Computed values

r²SCAN predicts that CoTa (R-3m) has a density of states at the Fermi level of 0.85 per eV per atom. r²SCAN predicts that Ag4PtPd (Pmmm) has a density of states at the Fermi level of 0.27 per eV per atom. r²SCAN predicts that Zn4BaGe3 (P4/mmm) has a density of states at the Fermi level of 0.22 per eV per atom. r²SCAN predicts that Ga2Cu2Sc2Y (R-3m) has a density of states at the Fermi level of 0.30 per eV per atom. r²SCAN gives Ga (P-1) a density of states at the Fermi level of 0.34 per eV per atom. r²SCAN gives Rh5ScCa2B2 (P4/mbm) a density of states at the Fermi level of 0.36 per eV per atom. r²SCAN predicts that AlAgCu2Y4 (R-3m) has a density of states at the Fermi level of 0.65 per eV per atom. r²SCAN predicts that BaLa2Ni4Ga2 (C2/m) has a density of states at the Fermi level of 0.69 per eV per atom. r²SCAN gives Ga4PdRhY2 (Amm2) a density of states at the Fermi level of 0.51 per eV per atom. r²SCAN gives AlZn4Ag3La2 (P-4m2) a density of states at the Fermi level of 0.67 per eV per atom. r²SCAN gives La4AlSi3 (Pmm2) a density of states at the Fermi level of 0.55 per eV per atom. r²SCAN gives Nb3AsN (Cmcm) a density of states at the Fermi level of 0.50 per eV per atom.